Calculated properties

r2SCAN gives AgCuZn₄ (C2/m, No. 12) (-1.5% biaxial strain in the (100) plane) a longest distance from Zn to its first shell of neighbours of 3.012 Å and a strain normal to the (100) plane of 2.232 %.
r2SCAN+U predicts that CaMn2F6 (P42/mnm) (remark: without LO-TO splitting) has a top optical phonon of 464 cm-1.
HSE06 predicts that Ni2Cu2Al3 (I4mm) (+2.4% biaxial strain in the (001) plane, other dimensions held) has a density of states within about 0.2 eV of the Fermi level of 0.254 states/eV per atom, an energy relative to the unstrained cell of 12.90 meV/atom and a mean in-plane stress, positive in tension of 6.583 GPa.
SOGGA gives a P-for-As substitution in YFe₄As₂ (P4₂/mnm, No. 136) (1 in 8) (remark: doubtful: it includes the strain energy of another functional's geometry) a substitution energy of -0.90 eV.